We ran DFT-r2SCAN on YbMgS2 (P3m1) and found that its formation energy per atom is -1.91 eV per atom. We ran DFT-HSE06 on Pb3CaBr8 (P-43m) and found that its calculated minimum vertical gap between the valence and conduction bands is 3.75 eV. We ran DFT-HSE06 on TiThO4 (I41/amd) and found that its formation energy per atom is -3.60 eV per atom. When NaBO2 (P63/m) is calculated with DFT-r2SCAN, the formation energy per atom is -2.37 eV per atom. As measured, NaBO2 (R-3c) has a formation enthalpy of -977 kJ/mol, or -2.531 eV/atom (298 K). When spinel Co2ZnS4 is calculated with DFT-HSE06, the calculated minimum vertical gap between the valence and conduction bands is 2.49 eV. When Os3Ta7Y2B8 (Pmmm) (without spin polarization) is calculated with DFT-PBE, the volume is 12.8 Å³/atom. When MnLi2OSe (P4/mbm) is calculated with DFT-r2SCAN, the formation energy per atom is -1.62 eV per atom. When antiperovskite SnCa3N is calculated with r2SCAN+rVV10, the volumetric mass density is 3.64 g/cc, the decomposition energy ΔE_d (compound minus competing phases) is -3 meV atom⁻¹, the crystal binding energy relative to isolated atoms is 3.97 eV per atom and the density of states at the Fermi energy is 0.60 per eV per atom. When NpF4 (I422) is calculated with DFT-r2SCAN, the highest magnetic moment on any atom is 2.64 Bohr magnetons, the saturation magnetisation μ_0M_s is 0.51 T and the energy gain of the FM state over the most stable alternative spin configuration is 4 meV per magnetic atom. We ran MACE-MPA-0 (machine-learned potential) on TaNbMo2 (P2/m) (remark: without LO-TO splitting) and found that its highest optical phonon frequency at Γ is 220 cm-1. We ran DFT-HSE06 on RbBeP (Pnma) and found that its B (HSE06) is 28 GPa, its elastic shear modulus μ at the HSE06 level is 15 GPa and its HSE06 Young's modulus is 38 GPa. We ran DFT-r2SCAN on Mn7YO12 (Im-3) and found that its volumetric mass density is 5.45 g/cc, its crystal binding energy relative to isolated atoms is 5.34 eV per atom and its density of states at the Fermi energy is 0.16 per eV per atom. When AlB2-type NbB2 is calculated with DFT-r2SCAN, the mean density of states in a window of roughly ±0.2 eV centred on E_F is 0.327 states/eV per atom, the average electron speed at the Fermi level is 8.530 10⁵ m/s, the ħω_p (directional average) is 8.656 eV, the intraband plasma energy for polarisation parallel to the basal plane is 8.585 eV, the c-axis Drude plasma frequency is 8.797 eV and the ⟨ρλ⟩ (orientational average) is 6.024 10⁻¹⁶ Ω m². When Ba3SrN2Br2 (Pm) is calculated with PET-OMAD-S (machine-learned potential), the volume is 27.3 Å³/atom. We ran DFT-r2SCAN on TiWO4(100) surface (I-4m2) (film 7.7 angstroms in thickness) and found that its E_vac − E_F is 3.83 eV. We ran the Bethe-Salpeter equation (on r2SCAN's bands) on ScBr3 (P-31m) and found that its BSE binding energy of the lowest singlet exciton is 1.081 eV, its energy of the first bright exciton relative to the lowest singlet exciton is 154 meV, its total oscillator strength density of the lowest-lying bright exciton is 3.98 per nm³ and its exciton singlet–triplet splitting is 32.2 meV.